Simulation summary

Ba2AmB6O12 in R-3 was studied in DFT (r2SCAN), where its energy above hull equals 29 meV/atom, its cohesive energy equals 6.54 eV/atom, its density equals 4.59 g/cm³ and its formation energy with spin-orbit coupling equals -2.836 eV/atom.
Within r2SCAN+rVV10, 2H-molybdenum diselenide is found to have an energy above hull of 6 meV/atom, a cohesive energy of 4.55 eV/atom and a density of 6.72 g/cm³. When it is measured, the cohesive energy is 4.55 eV per atom (heats of formation) and the density is 6.9 g/cm³ (2H).
C6H9NO5S in P21, no. 4 was studied in r2SCAN+rVV10, where its energy above hull equals 155 meV/atom, its cohesive energy equals 4.64 eV/atom and its density equals 1.74 g/cm³.
Li2P2Se6 in C2/m, no. 12 was studied in DFT (r2SCAN), where its energy above hull equals 31 meV/atom, its cohesive energy equals 3.02 eV/atom and its density equals 3.77 g/cm³.
Within r2SCAN+rVV10, SbBO3 in C2/c, no. 15 is found to have an energy above hull of 89 meV/atom, a cohesive energy of 5.47 eV/atom, a density of 4.40 g/cm³ and a formation energy with spin-orbit coupling of -1.934 eV/atom.
Within r2SCAN+U, ScCuAgF6 in C2/c, no. 15 is found to have an energy above hull of 56 meV/atom and a density of 4.25 g/cm³.
CsNa2Hg2F7 in I4/mmm was studied in DFT (r2SCAN), where its energy above hull equals 22 meV/atom, its cohesive energy equals 3.11 eV/atom, its density equals 5.92 g/cm³ and its formation energy with spin-orbit coupling equals -2.273 eV/atom.
IrCaSr3O6 in R-3c, no. 167 was studied in DFT (r2SCAN), where its energy above hull equals 0.0 meV/atom, its cohesive energy equals 5.45 eV/atom, its density equals 6.25 g/cm³ and its formation energy with spin-orbit coupling equals -2.589 eV/atom.
CuLi2I3 in Cc, no. 9 was studied in r2SCAN+rVV10, where its energy above hull equals 24 meV/atom, its cohesive energy equals 2.91 eV/atom, its density equals 4.22 g/cm³ and its formation energy with spin-orbit coupling equals -0.935 eV/atom.
EuNd3O4Cl4 in Pmm2, no. 25 was studied in DFT (r2SCAN) (remark: 4f levels left out), where its energy above hull equals 3 meV/atom, its density equals 5.94 g/cm³ and its net moment without the 4f moments of Nd equals 6 μB per formula unit.
stannous sulfate in P21/c, no. 14 was studied in DFT (r2SCAN), where its energy above hull equals 45 meV/atom, its cohesive energy equals 4.39 eV/atom, its density equals 3.92 g/cm³ and its formation energy with spin-orbit coupling equals -1.459 eV/atom. As measured, SnSO4 (Pnma) has a density of 4.15 g/cm³ and a formation enthalpy of -887 kJ/mol.
Within DFT (r2SCAN), RhSmO3 in Pnma, no. 62 (remark: 4f levels left out) is found to have an energy above hull of 0.0 meV/atom and a density of 8.44 g/cm³.
Within r2SCAN+rVV10, C5H7N11O6 in P-1 is found to have an energy above hull of 560 meV/atom, a cohesive energy of 4.36 eV/atom and a density of 1.91 g/cm³.
Within r2SCAN+rVV10, BiCdSe2Br in C2/m is found to have an energy above hull of 0.0 meV/atom, a cohesive energy of 2.84 eV/atom, a density of 6.82 g/cm³ and a formation energy with spin-orbit coupling of -0.631 eV/atom.
LiH2F3 in Pnma, no. 62 was studied in r2SCAN+rVV10, where its energy above hull equals 0.0 meV/atom, its cohesive energy equals 3.72 eV/atom and its density equals 2.30 g/cm³.
Within DFT (r2SCAN), La2Ag2As3 in C2/m is found to have an energy above hull of 54 meV/atom, a cohesive energy of 4.19 eV/atom and a density of 7.00 g/cm³.
Within DFT (r2SCAN), InSrNaF6 in P-31c, no. 163 is found to have an energy above hull of 32 meV/atom, a cohesive energy of 4.50 eV/atom and a density of 3.94 g/cm³.
Within DFT (r2SCAN), ScHoK2S4 in P2/m, no. 10 (remark: 4f levels left out) is found to have an energy above hull of 9 meV/atom and a density of 3.56 g/cm³.
Within r2SCAN+rVV10, germanium selenide in Imm2, no. 44 is found to have an energy above hull of 105 meV/atom, a cohesive energy of 3.52 eV/atom and a density of 4.96 g/cm³. Measurements on GeSe (Pnma) find a cohesive energy of 642 kJ/mol (heats of formation). Measurements on GeSe (orthorhombic, Pnma) find a density of 5.6 g/cm³ (298 K).
Within r2SCAN+U, NpKF4 in Cmmm, no. 65 is found to have an energy above hull of 0.0 meV/atom and a density of 5.78 g/cm³.
Within DFT (r2SCAN), silver arsenate in C2/c, no. 15 is found to have an energy above hull of 0.0 meV/atom, a cohesive energy of 3.61 eV/atom and a density of 6.54 g/cm³. Experimentally, Ag3AsO4 (phase not stated) has a density of 6.657 g/cm³ (298 K, cubic).
Within r2SCAN+U, CrVO4-type titanium(III) phosphate is found to have an energy above hull of 0.0 meV/atom and a density of 3.50 g/cm³.
Within DFT (r2SCAN), GaLuF6 in Fm-3m, no. 225 is found to have an energy above hull of 32 meV/atom, a cohesive energy of 5.17 eV/atom and a density of 4.61 g/cm³.
Within r2SCAN+rVV10, C10H11Cl4CuN3 in P-1, no. 2 is found to have an energy above hull of 213 meV/atom, a cohesive energy of 4.61 eV/atom and a density of 1.88 g/cm³.
C7H3ClN4 in P21/c, no. 14 was studied in r2SCAN+rVV10, where its energy above hull equals 394 meV/atom, its cohesive energy equals 5.27 eV/atom and its density equals 1.65 g/cm³.
Within r2SCAN+U+rVV10, CoHgKCl5 in C2/c, no. 15 is found to have an energy above hull of 41 meV/atom, a density of 3.70 g/cm³ and a formation energy with spin-orbit coupling of -1.221 eV/atom.
Within DFT (r2SCAN), InSr2 in Pnma, no. 62 is found to have an energy above hull of 7 meV/atom, a cohesive energy of 2.42 eV/atom and a density of 4.08 g/cm³.
CaZrCl6 in C2/m was studied in r2SCAN+rVV10, where its energy above hull equals 15 meV/atom, its cohesive energy equals 4.40 eV/atom and its density equals 2.62 g/cm³.
Within r2SCAN+rVV10, KSrP in Pnma is found to have an energy above hull of 0.0 meV/atom, a cohesive energy of 3.07 eV/atom and a density of 2.78 g/cm³.
NpI2Cl5 in P-1 was studied in r2SCAN+rVV10, where its energy above hull equals 65 meV/atom, its cohesive energy equals 3.16 eV/atom, its density equals 4.13 g/cm³ and its formation energy with spin-orbit coupling equals -1.373 eV/atom.
Within DFT (r2SCAN), Pb3Cd3B4O12 in P63/m, no. 176 is found to have an energy above hull of 0.0 meV/atom, a cohesive energy of 5.14 eV/atom, a density of 6.50 g/cm³ and a formation energy with spin-orbit coupling of -1.889 eV/atom.
KTl2TmCl6 in R-3 was studied in r2SCAN+rVV10 (remark: 4f levels left out), where its energy above hull equals 17 meV/atom, its density equals 4.47 g/cm³ and its formation energy with spin-orbit coupling equals -2.013 eV/atom.